With r2SCAN+rVV10, we obtain for MnNb2S6 in C2/m (at 600 K) a cubic-to-harmonic force ratio in percent at classical thermal displacements of 21, a four-phonon percentage of the total scattering rate of heat-carrying phonons of 7 and a percentage of κ_lat carried by phonon coherences of 2.
With r2SCAN with HSE06 band edges, we obtain for a native As interstitial (Asᵢ) in 2H-GaAs (in the growth limit that most favours this defect) a formation energy in the +1 charge state with the Fermi level at the valence band maximum of 2.99 eV, a formation energy in the 0 charge state with the Fermi level at the valence band maximum of 3.36 eV and a formation energy in the -1 charge state with the Fermi level at the valence band maximum of 4.25 eV.
Calculations on LiAsF₆·3H₂O in P6₃mc with r2SCAN and r2SCAN+rVV10 yield an ion-clamped dielectric constant of 2.01, an ionic permittivity of 3.89, an index of refraction of 1.42, a birefringence Δn of 0.024, a R (below E_g) of 0.030 and an electronic polarizability α_e of 9.43 Å³ per formula unit.
With r2SCAN, we obtain for BiNiTeO6 in P-31c a minimum Te–O interatomic distance of 1.93 Å, a minimum Ni–O interatomic distance of 1.95 Å and a minimum Bi–O interatomic distance of 2.37 Å.